tetragonal Zr$_{3}$GeO$_{8}$(101) on face-centered cubic Au(111) by r2SCAN+rVV10 (remark: an idealized interface; this method failed its lab check) → inverse interface capacitance with relaxed ions 2.4 m²/F, added equivalent oxide thickness with relaxed ions 0.8 Å
orthorhombic ScAlN$_{2}$(110) on body-centered cubic W(110) by r2SCAN+rVV10 (remark: an idealized interface; this method failed its lab check) → inverse interface capacitance with relaxed ions -1.1 m²/F, added equivalent oxide thickness with relaxed ions -0.4 Å
Fm-3m ZrO2(111) on monolayer WS2 by r2SCAN+rVV10 (remark: it rests on a soft mode; an idealized interface; this method failed its lab check) → inverse interface capacitance with relaxed ions 9.5 m²/F, added equivalent oxide thickness with relaxed ions 3.3 Å
orthorhombic Si$_{2}$N$_{2}$O(110) on cubic HfN(100) by r2SCAN+rVV10 (remark: an idealized interface; this method failed its lab check) → inverse interface capacitance with relaxed ions -1.4 m²/F, added equivalent oxide thickness with relaxed ions -0.5 Å
tetragonal TeO$_{2}$(110) on CaF2-type NiSi$_{2}$(111) by r2SCAN+rVV10 (remark: an idealized interface; this method failed its lab check) → inverse interface capacitance with relaxed ions 0.1 m²/F, added equivalent oxide thickness with relaxed ions 0.0 Å
orthorhombic AlGaN$_{2}$(010) on hexagonal Ti(10$\bar{1}$1), which rearranged by r2SCAN+rVV10 (remark: an idealized interface; this method failed its lab check) → inverse interface capacitance with relaxed ions -0.6 m²/F, added equivalent oxide thickness with relaxed ions -0.2 Å